Calculated properties

| crystal | space group | case | functional | remark | result |
|---|---|---|---|---|---|
| Hf1 Nb3 O6 | R-3 | substitutional C impurity at the O site, site 18f at 0.02 0.2 0.67, in the growth that favours it most | r2SCAN with HSE06 band edges | - | formation energy with Fermi level at valence band top (charge +2) 2.97 eV; formation energy with Fermi level at valence band top (charge -2) 5.15 eV |
| K2LiAlH6 | R-3m | Si on Al's site, site 3b at 0 0 0.5, in equilibrium with the phases into which the crystal would decompose | r2SCAN with HSE06 band edges | - | formation energy with Fermi level at valence band top (charge +1) -0.74 eV; formation energy with Fermi level at valence band top (charge 0) 2.85 eV |
| O4 Sn1 Ti1 | Cm | antisite Ti on the Sn sublattice, site 2a at 0.68 0 0.15, in the growth that favours it most | r2SCAN with HSE06 band edges | further charges may be stable | formation energy with Fermi level at valence band top (charge 0) 0.00 eV |
| Cd1 Cu2 Ge1 S1 Se3 | Cm | substitutional N impurity at the S site, in the growth that favours it most | r2SCAN with HSE06 band edges | - | formation energy with Fermi level at valence band top (charge 0) 3.05 eV; formation energy with Fermi level at valence band top (charge -1) 3.10 eV |
| tetragonal scheelite bismuth vanadate | - | O self-interstitial, in the growth that favours it most | r2SCAN with HSE06 band edges | - | formation energy with Fermi level at valence band top (charge +4) 1.41 eV; formation energy with Fermi level at valence band top (charge +2) 1.12 eV; formation energy with Fermi level at valence band top (charge +1) 2.08 eV; formation energy with Fermi level at valence band top (charge 0) 2.65 eV; formation energy with Fermi level at valence band top (charge -2) 5.82 eV |
| Bi1 Sb1 Te3 | R3m | Bi self-interstitial, in the growth that favours it most | r2SCAN+rVV10 with HSE06 band edges | further charges may be stable | formation energy with Fermi level at valence band top (charge +1) 1.72 eV; formation energy with Fermi level at valence band top (charge 0) 2.36 eV |
| Bi1 Lu1 O3 | C2/c | substitutional N impurity at the O site, site 8f at 0.08 0.17 0.08, in the growth that favours it most | r2SCAN with HSE06 band edges | - | formation energy with Fermi level at valence band top (charge +2) 0.87 eV; formation energy with Fermi level at valence band top (charge 0) 3.81 eV; formation energy with Fermi level at valence band top (charge -1) 5.43 eV |
| MgAl2S4 | Pnma | Si on Al's site, site 4c at 0.41 0.25 0.91, in the growth that favours it most | r2SCAN with HSE06 band edges | further charges may be stable | formation energy with Fermi level at valence band top (charge +1) -1.90 eV; formation energy with Fermi level at valence band top (charge -1) 4.57 eV |